Calculated properties

Calculations on Sc₃AsS₃ (space group P2₁/m) with PBEsol yield an E_form of -1.8 eV per atom.
With r2SCAN, we obtain for CaPd₂ (space group P6₃/mmc) a product of resistivity and electron mean free path along the least favourable axis of 36.3 ×10⁻¹⁶ Ω m².
With r2SCAN+rVV10, we obtain for ordered Mg₀.₅Hg₀.₅Se (space group P1) a specific heat at constant volume at 298 K of 0.247 J/(g K).
Calculations on theta-aluminum oxide (space group C2/m) (biaxially strained by +2% in the (001) plane) with PET-MAD-S 1.6 (machine-learned potential) yield an elastic strain energy of 9.514 meV per atom and an avg. in-plane stress (+ = tension) of 7.965 GPa.
With r2SCAN shifted to the HSE06 gap+SOC, we obtain for BiSbBr₆ (space group C2) a computed energy difference ΔE (absorption onset minus band gap) of 0.03 eV, a photon energy hν at the 10 per micron onset of direct absorption of 2.79 eV, a direct absorption coefficient at 589 nm of 0.00 per μm and a η_max of an ideal 0.5 μm thick solar cell (direct transitions only) of 13.8 %.
With r2SCAN, we obtain for Y₃Ru₂Ga₄ (space group C2/m) a width of the hyperbolic region of 0.00 eV and a mean interband ε″ (800–2500 nm) of 37.
Calculations on GeSiS4 (space group I-4) with HSE06 yield a computed minimum direct band gap of 3.79 eV and a computed band gap with SOC of 3.47 eV.
With r2SCAN+rVV10 shifted to the HSE06 gap, we obtain for BiCdO2Cl (space group P21/m) a n_∞ of 2.09, an electronic contribution to the dielectric constant of 4.39, an index of refraction n for 589 nm light of 2.16, a static electronic birefringence of 0.069, a birefringence (λ = 589 nm) of 0.075 and a constringence of 24.
Calculations on MgO(100) with a TiSb₂(110) overlayer with r2SCAN+rVV10 yield a minimum distance across the interface d_min of 3.06 Å and an interface dipole potential of 0.592 eV.
With r2SCAN+rVV10, we obtain for Mo(110)/rock salt-structured NbC(001) a work of separation (WoS) of 3.74 J/m^2, a work of adhesion (capped at twice the metal surface energy) of 3.74 J/m^2, a wetting angle of 84 degrees and an interface distance d_int of 1.50 Å.
With PET-OMat-S (machine-learned potential), we obtain for ScNbZr₆ (space group P-6m2) an E_form of 0.1 eV per atom.
With HSE06, we obtain for the (11-2) face of KCrV₂O₇ (space group P2/c) (outermost layer a half-occupied layer of O, subsurface a half-occupied layer of O and O, from the bulk band edges) an E_vac − E_VBM of 7.7 eV.
With PBEsol+DMFT, we obtain for the (10-10) face of iron tetraboride (FeB₄) (space group P6₃/mmc) (film thickness 7.4 Å) a largest persistent d-electron local moment in the paramagnet of 1.151 Bohr magnetons, a largest instantaneous d-shell moment m_inst of 2.011 Bohr magnetons and an effective mass enhancement of 2.033.
Calculations on TlBi₂MnO₆ (space group P1) with r2SCAN+U yield a conduction-band effective mass at 2° from the a axis of 0.74 m₀, an effective electron mass at 12° to the c direction of 1.6 m₀ and an effective mass of electrons (12° from the normal to the a–c plane) of 11 m₀.
With r2SCAN+SOC, we obtain for electron carriers in silver sulfite (Ag₂SO₃) (space group P2₁/c) a Seebeck coefficient at 300 K and a carrier concentration of 1e+18 cm⁻³ of -666 uV/K, a Seebeck coefficient at 300 K and a carrier concentration of 1e+19 cm⁻³ of -468 uV/K, a Seebeck coefficient at 300 K and a carrier concentration of 1e+20 cm⁻³ of -271 uV/K and a Seebeck coefficient at 300 K and a carrier concentration of 1e+21 cm⁻³ of -90 uV/K.
With r2SCAN+U, we obtain for Ba₃Co₂RuO₉ (space group Cm) (absolute temperature 600 K) a median free path of the heat carriers of 11 nm, a median v_g of heat-carrying phonons of 2.7 km s⁻¹ and a τ_median of heat-conducting phonons of 4.6 ps.
With r2SCAN, we obtain for the (11-20) face of AgMgF₃ (space group R-3c) (outermost layer 2 F, subsurface F) an E_surf of 0.7 J/m^2.
With r2SCAN, we obtain for LaCu₂GeP (space group P4/nmm) an absorption cross section per unit volume of a small sphere in water from 400 to 700 nm of 13 μm²/μm³ and an absorption cross section per unit volume of a small sphere in water from 700 to 1350 nm of 6.0 μm²/μm³.
Calculations on Cs2HgTeBr6 (space group Fm-3m) with r2SCAN+rVV10 yield an average Cs Bader charge of 0.88 e, an average Hg Bader charge of 0.33 e, an average Te Bader charge of 1.06 e and an average Br Bader charge of -0.53 e.
With PBEsol, we obtain for the (110) face of V₂Ni₃ (space group Cmcm) (film thickness 8.3 Å) a net spin moment of 0.2 μ_B/atom.
With r2SCAN, we obtain for Mg₃Pt₄B₃ (space group I-43d) a NN Pt–B separation of 2.22 Å and a NN Mg–B separation of 2.45 Å.
Calculations on HgIn₂Se₂Te₂ (space group C2) with HSE06 yield a lowest Γ-point phonon frequency excluding acoustic modes (imaginary reported as negative) of 38.10 cm⁻¹.
With r2SCAN+rVV10, we obtain for Ca2CdSb2 (space group Pnma) (at 300 K) an intragrain lattice thermal conductivity along a for a grain size of 100 nm of 0.47 W/m-K, a κ_L ∥ b (within one 100 nm grain) of 0.79 W/m-K and a lattice thermal conductivity along the c axis within a single 100 nm grain of 0.53 W/m-K.
Calculations on Im-3m V(110) on R-3m HgIn(11-20) with r2SCAN+rVV10 yield a work of interfacial separation of 2.74 J/m^2, a minimum distance across the interface d_min of 2.78 Å and a work function difference (V minus HgIn) of 1.02 eV.
Calculations on In₂P₃N₇ (space group P-42₁m) (temperature: 300, mass of: In, mass: 31.0) with Boltzmann equation in r2SCAN, with In's mass set to 31 yield an average lattice thermal conductivity at 300 K (BTE, r2SCAN) with the atomic mass of one element changed of 3.60 W/m-K, a r2SCAN Boltzmann-transport lattice thermal conductivity κ_l along the best-conducting direction at 300 K after mass substitution on one element of 3.90 W/m-K, a lowest directional κ_L at 300 K (r2SCAN, phonon BTE, mass of one element altered) of 3.01 W/m-K, a κ_L,max/κ_L,min at 300 K (r²SCAN, BTE, mass of one element modified) of 1.30, a r2SCAN BTE isotope-pure κ_ph at T = 300 K, averaged over directions, with one element assigned a different mass of 3.62 W/m-K and a r²SCAN BTE mode-averaged phonon linewidth normalized by frequency at 300 K with mass substitution on one element of 4.28 %.
With PBEsol, we obtain for PbSi7C2Ge6 (space group Imm2) (+1.6% uniaxial strain along [001], other dimensions held) a lowest Γ-point phonon frequency excluding acoustic modes (imaginary reported as negative) of 20.86 cm⁻¹.
With r2SCAN, we obtain for Li₂CeSbSe₄ (space group I-4m2) an absolute local spin moment on Ce including SOC of 0.97 Bohr magnetons.
Calculations on Ba₈As₅H (space group I-4) with r2SCAN+rVV10 yield an E(VB) − E(VB−1) of 0.00 eV.
With r2SCAN, we obtain for the (001) face of Ca₂SnO₂S₂ (space group C2/m) (outermost layer S, subsurface Ca) an E_surf of 0.4 J/m^2.
Calculations on SrInAs (space group Pnma) with r2SCAN+rVV10 yield an electric field gradient V_zz at Sr of 3.43 ×10²¹ V/m², a strontium electric field gradient (EFG) asymmetry parameter of 0.09, an abs(C_Q) for Sr of 25.3 MHz, a maximum strontium nuclear quadrupole resonance (NQR) frequency of 4.21 MHz, an electric field gradient V_zz at In of 12.0 ×10²¹ V/m² and an indium electric field gradient (EFG) asymmetry parameter of 0.56.
With r2SCAN, we obtain for the (10-11) face of hexagonal iron monostannide (outermost layer a half-occupied layer of Fe, subsurface Sn) a directionally averaged tensile surface stress of 1.0 N/m.
With r2SCAN, we obtain for La₃Pd₁₂Sn (space group P4/mmm) a Fermi-level DOS projected onto La 5d orbitals (per eV per La atom) of 0.28, a Fermi-level DOS projected onto La 4f orbitals (per eV per La atom) of 0.024, a Fermi-level DOS projected onto Pd 4d orbitals (per eV per Pd atom) of 0.080, a Fermi-level DOS projected onto Sn 5s orbitals (per eV per Sn atom) of 0.026 and a Fermi-level DOS projected onto Sn 5p orbitals (per eV per Sn atom) of 0.33.